| Compound | Space group | experiment | Method | Remark | Result |
|---|---|---|---|---|---|
| ordered Zr0.5Ti0.5 | Pmc21 | - | r²SCAN | - | energy above hull 51 meV/atom; cohesive energy 5.14 eV/atom; states at Fermi level 0.74 per eV per atom; unenhanced Sommerfeld coefficient 1.74 mJ/(mol K²); density 5.67 g/cm³ |
| anticotunnite Mg2Ge | - | Mg2Ge (Fm-3m): linear thermal expansion coefficient 15 10⁻⁶/K (300 K), Grüneisen parameter 1.38 (high-temperature value, thermal expansion), heat capacity 16.62 cal/(mol K) (298 K), standard entropy 20.67 cal/(mol K) (298 K) | PET-OMAD-S (machine-learned potential) | - | lowest optical phonon at the zone centre (negative if imaginary) 52.40 cm⁻¹; mean linear thermal expansion coefficient at 300 K 22.76 10⁻⁶/K; mean Grüneisen parameter at 300 K 1.773; heat capacity at constant pressure at 300 K 72.60 J/(mol K); entropy at 298.15 K 96.93 J/(mol K) |
| InNb4C2P | P-6m2 | - | PBEsol+DMFT | - | electronic heat capacity coefficient γ 10.096 mJ/(mol K²) |
| melt-quenched amorphous Ta0.95Hf0.05O2.48 | - | - | r2SCAN+rVV10 | a learned potential made the glass | vibrational entropy at 300 K 2.42 k_B per atom; zero-point energy 71.8 meV/atom |
| SnTeO4 | C2 | - | PET-MAD, harmonic, at constant volume, on a structure that the potential relaxed and DFT didn't | - | harmonic heat capacity at 298 K by a learned potential 115.2 J/(mol K) |
| Cd2Ge2As3P | C2 | - | r2SCAN+rVV10 | - | isochoric heat capacity (50 K) 64.8 J/(mol K); isochoric heat capacity (100 K) 121.6 J/(mol K); isochoric heat capacity (200 K) 170.4 J/(mol K); isochoric heat capacity (298 K) 185.6 J/(mol K); isochoric heat capacity (600 K) 196.0 J/(mol K); isochoric heat capacity (1000 K) 198.4 J/(mol K) |
| Sc5Mg3 | Cmmm | - | r²SCAN | - | energy above hull 51 meV/atom; cohesive energy 3.14 eV/atom; states at Fermi level 1.11 per eV per atom; unenhanced Sommerfeld coefficient 20.88 mJ/(mol K²); density 2.59 g/cm³ |
| Fe6YSi6 | P6/mmm | - | PBEsol+DMFT | - | electronic heat capacity coefficient γ 171.0 mJ/(mol K²) |
| alpha2-GaTi3 | - | - | PBEsol+DMFT | - | electronic heat capacity coefficient γ 9.244 mJ/(mol K²) |
| Ag2Al2Te3S | C2 | - | r2SCAN+rVV10 | - | isochoric heat capacity (50 K) 81.6 J/(mol K); isochoric heat capacity (100 K) 130.4 J/(mol K); isochoric heat capacity (200 K) 172.0 J/(mol K); isochoric heat capacity (298 K) 185.6 J/(mol K); isochoric heat capacity (600 K) 196.0 J/(mol K); isochoric heat capacity (1000 K) 198.4 J/(mol K) |
| Cd3TeSe2 | Fdd2 | - | r2SCAN+rVV10 | - | vibrational entropy (50 K) 56.4 J/(mol K); vibrational entropy (100 K) 121.2 J/(mol K); vibrational entropy (200 K) 211.2 J/(mol K); vibrational entropy (298 K) 268.2 J/(mol K); vibrational entropy (600 K) 370.8 J/(mol K); vibrational entropy (1000 K) 447.0 J/(mol K) |
| YHfB4 | Pmmm | - | PET-OMAD-S (machine-learned potential) | - | lowest optical phonon at the zone centre (negative if imaginary) 174.6 cm⁻¹; mean linear thermal expansion coefficient at 300 K 6.581 10⁻⁶/K; mean Grüneisen parameter at 300 K 1.443; heat capacity at constant pressure at 300 K 103.68 J/(mol K); entropy at 298.15 K 89.22 J/(mol K) |
| MnZnTeSe | R3m | - | r2SCAN+rVV10 | - | vibrational entropy (50 K) 26.0 J/(mol K); vibrational entropy (100 K) 64.0 J/(mol K); vibrational entropy (200 K) 120.4 J/(mol K); vibrational entropy (298 K) 157.6 J/(mol K); vibrational entropy (600 K) 225.6 J/(mol K); vibrational entropy (1000 K) 276.4 J/(mol K) |
| MnNbP | P-62m | - | r²SCAN | - | energy above hull 24 meV/atom; cohesive energy 5.18 eV/atom; states at Fermi level 0.44 per eV per atom; unenhanced Sommerfeld coefficient 3.09 mJ/(mol K²); density 7.27 g/cm³ |
| ScZr2As3 | C2/m | - | r²SCAN | - | energy above hull 63 meV/atom; cohesive energy 5.36 eV/atom; states at Fermi level 0.35 per eV per atom; unenhanced Sommerfeld coefficient 4.98 mJ/(mol K²); density 5.96 g/cm³ |
| Au2AgIn | I-4m2 | - | r²SCAN | - | energy above hull 30 meV/atom; cohesive energy 3.18 eV/atom; states at Fermi level 0.28 per eV per atom; unenhanced Sommerfeld coefficient 2.60 mJ/(mol K²); density 13.95 g/cm³; formation energy with spin-orbit coupling -0.149 eV/atom |